According to r2SCAN+rVV10, quasi-harmonic to first order, at constant pressure, with the electrons' part, if any, NaTlTe (P4/nmm) has a C_P (r²SCAN, T = 300 K) of 76.5 J/(mol K).

At the r2SCAN, quasi-harmonic to first order, at constant pressure, with the electrons' part, if any level, F1 Lu1 O10 Rb2 Si4 (P2_1/m) shows a C_P (r²SCAN, T = 300 K) of 311 J/(mol K).

According to r2SCAN, quasi-harmonic to first order, at constant pressure, with the electrons' part, if any, calcite-type AlBO3 has a C_P (r²SCAN, T = 300 K) of 70.0 J/(mol K).

At the r2SCAN, quasi-harmonic to first order, at constant pressure, with the electrons' part, if any level, ThPtSi (I41md) shows a C_P (r²SCAN, T = 300 K) of 72.6 J/(mol K).